DFT results

According to DFT-PBEsol, monoclinic ordered CdTe0.5S0.5 in Cm, no. 8 has a Grüneisen constant γ at room temperature of 0.385, a C_p(300 K) of 47.76 J/(mol K) and a S(298.15 K) of 85.30 J/(mol K). At the DFT-PBEsol level, Si-I (at 8 GPa) shows a Grüneisen constant γ at room temperature of -0.042, a C_p(300 K) of 19.32 J/(mol K) and a S(298.15 K) of 19.36 J/(mol K). As measured, Si (Fd-3m) at ambient pressure has a Grüneisen parameter of 0.46 (thermal Grüneisen parameter) and a standard entropy of 18.83 J/(mol K) (298.15 K). As measured, Si (cubic, Fd-3m) at ambient pressure has a heat capacity of 20 J/(mol K) (single crystal). At the DFT-PBEsol level, sphalerite-type CdTe shows a Grüneisen constant γ at room temperature of 0.534, a C_p(300 K) of 48.80 J/(mol K) and a S(298.15 K) of 94.82 J/(mol K). As measured, it has a Grüneisen parameter of -0.85 (limit T to 0 K, from thermal data), a heat capacity of 50.4 J/(mol K) (300 K) and a standard entropy of 100.4 J/(mol K) (298 K). At the DFT-PBEsol level, zinc-blende CdS in F-43m (at 2 GPa) shows a Grüneisen constant γ at room temperature of 0.136, a C_p(300 K) of 45.96 J/(mol K) and a S(298.15 K) of 72.26 J/(mol K). In the lab, CdS (P63mc) at ambient pressure shows a Grüneisen parameter of 0.49 (298 K) and a heat capacity of 47.3 J/(mol K) (298 K). In the lab, CdS (wurtzite, P63mc) at ambient pressure shows a standard entropy of 71 J/(mol K) (298 K). At the DFT-PBEsol level, cubic Ba in Im-3m, no. 229 (remark: doubtful) shows a Grüneisen constant γ at room temperature of 0.699, a C_p(300 K) of 26.01 J/(mol K) and a S(298.15 K) of 62.58 J/(mol K). Experiment gives Ba (Im-3m) a Grüneisen parameter of 0.86 (bcc), a heat capacity of 28.1 J/(mol K) (298 K) and a standard entropy of 62.8 J/(mol K) (bcc, 298 K). At the DFT-PBEsol level, rocksalt BaSe (at 1.5 GPa) shows a Grüneisen constant γ at room temperature of 1.354, a C_p(300 K) of 49.52 J/(mol K) and a S(298.15 K) of 89.06 J/(mol K). Experiment gives BaSe (cubic, Fm-3m) at ambient pressure a standard entropy of 91 J/(mol K).